{"formula": "MnTe2S6", "sg": "C2/m", "xc": "hybrid DFT (HSE06)", "calculated minimum vertical gap between the valence and conduction bands [eV]": 0.48, "calculated energy gap including spin-orbit interaction [eV]": 0.24}
{"formula": "Cs2Ce2MgSe6", "sg": "C2/m", "xc": "hybrid DFT (HSE06)", "calculated minimum vertical gap between the valence and conduction bands [eV]": 2.04, "calculated energy gap including spin-orbit interaction [eV]": 1.82, "calculated lowest direct bandgap including spin-orbit interaction [eV]": 1.84}